formula & space group & theory & remark & magnetic moment [μB/formula unit] \\
\hline
SrBe3O4 & P-62c & DFT-r2SCAN & - & 0.00 \\
GaInS3 & Cmc21 & r2SCAN+rVV10 & - & 0.00 \\
CaO2H2 & Pca21 & r2SCAN+rVV10 & - & 0.00 \\
BeBa2H6 & C2 & DFT-r2SCAN & - & 0.00 \\
OsFe2Mn2F15 & C2/c & r2SCAN+U & - & 0.00 \\
HfGe2O6 & P42/mnm & DFT-HSE06 & - & 0.00 \\
InNiZrLi & F-43m & DFT-r2SCAN & - & 0.00 \\
Pd4CoFe & P21/m & DFT-PBEsol & another spin order may be lower & 6.15 \\
Mn3RhSi & P213 & DFT-r2SCAN & - & 3.40 \\
NiLiSb & F-43m & DFT-r2SCAN & - & 0.00 \\
IrMnO4 & I41md & DFT-r2SCAN & - & 0.00 \\
Pt2CaSi2 & P4/nmm & DFT-r2SCAN & - & 0.00 \\
kappa-Mo4Zr9B & - & DFT-r2SCAN & - & 0.00 \\
NiCu7 & Fm-3m & DFT-r2SCAN & - & 0.00 \\
Pd(BF4)F & P4/n & r2SCAN+rVV10 & - & 0.00 \\
Pd3Cu5Ru & Imm2 & DFT-PBEsol & another spin order may be lower & 1.28 \\